Simulation summary

Q: What does r2SCAN+U give for BaVF4 in Cmcm?
A: The magnitude of the V quadrupole coupling constant is 3.28 MHz and the highest nuclear quadrupole resonance frequency of vanadium is 0.702 MHz.

Task: estimate the r2SCAN result for GdCoGe in Pnma.
Answer: magnitude of the Co quadrupole coupling constant 50.0 MHz, highest nuclear quadrupole resonance frequency of cobalt 9.99 MHz, electric field gradient Vzz at Ge -3.76 ×10²¹ V/m², asymmetry parameter of the electric field gradient at Ge 0.51, magnitude of the Ge quadrupole coupling constant 17.8 MHz and highest nuclear quadrupole resonance frequency of germanium 2.91 MHz

Task: estimate the r2SCAN result for Ca2ZrIr3 in P63/mmc.
Answer: magnitude of the Zr quadrupole coupling constant 63.7 MHz and highest nuclear quadrupole resonance frequency of zirconium 19.1 MHz

Task: estimate the r2SCAN result for Ru2TaSi in I4/mmm.
Answer: magnitude of the Ta quadrupole coupling constant 111 MHz, highest nuclear quadrupole resonance frequency of tantalum 23.8 MHz, electric field gradient Vzz at Si 0.38 ×10²¹ V/m² and asymmetry parameter of the electric field gradient at Si 0.00

Task: estimate the r2SCAN result for MgHfIrIn in P4mm.
Answer: magnitude of the Hf quadrupole coupling constant 1075 MHz, highest nuclear quadrupole resonance frequency of hafnium 230 MHz, electric field gradient Vzz at In -1.04 ×10²¹ V/m², asymmetry parameter of the electric field gradient at In 0.00, magnitude of the In quadrupole coupling constant 19.4 MHz and highest nuclear quadrupole resonance frequency of indium 3.23 MHz

Q: What does r2SCAN give for Sr2ZrPd3Sb4 in P-4m2?
A: The magnitude of the Zr quadrupole coupling constant is 8.29 MHz and the highest nuclear quadrupole resonance frequency of zirconium is 2.49 MHz.

Task: estimate the r2SCAN result for TaV2AuN in P4/mmm.
Answer: magnitude of the V quadrupole coupling constant 7.40 MHz, highest nuclear quadrupole resonance frequency of vanadium 1.55 MHz, electric field gradient Vzz at N -0.66 ×10²¹ V/m², asymmetry parameter of the electric field gradient at N 0.42, magnitude of the N quadrupole coupling constant 0.328 MHz and highest nuclear quadrupole resonance frequency of nitrogen 0.280 MHz

Task: estimate the r2SCAN result for CaGa in Cmcm.
Answer: magnitude of the Ga quadrupole coupling constant 27.1 MHz and highest nuclear quadrupole resonance frequency of gallium 13.5 MHz

Task: estimate the r2SCAN+rVV10 result for CsTa2S4 in Pnnm.
Answer: magnitude of the Ta quadrupole coupling constant 706 MHz and highest nuclear quadrupole resonance frequency of tantalum 148 MHz

Task: estimate the r2SCAN+rVV10 result for CsInGa2Cl8 in P-3.
Answer: magnitude of the In quadrupole coupling constant 50.8 MHz, highest nuclear quadrupole resonance frequency of indium 8.47 MHz, electric field gradient Vzz at Ga -0.22 ×10²¹ V/m², asymmetry parameter of the electric field gradient at Ga 0.00, magnitude of the Ga quadrupole coupling constant 0.902 MHz and highest nuclear quadrupole resonance frequency of gallium 0.451 MHz

Q: What does r2SCAN give for BaTm2ZnO5 in Pnma?
A: The magnitude of the Zn quadrupole coupling constant is 14.7 MHz and the highest nuclear quadrupole resonance frequency of zinc is 4.41 MHz.

Task: estimate the r2SCAN+rVV10 result for Y2TeS2 in P-3m1.
Answer: magnitude of the S quadrupole coupling constant 1.72 MHz and highest nuclear quadrupole resonance frequency of sulfur 0.858 MHz